Computed values

formula & space group & functional & result \\
\hline
Na₃PmEr₂S₆ & C2/m & DFT-r2SCAN & volume of the conventional unit cell (24 atoms) 546.5 Å³ \\
Mo₂As₃ & C2/m & r2SCAN+rVV10 & volume of the conventional unit cell (20 atoms) 344.6 Å³ \\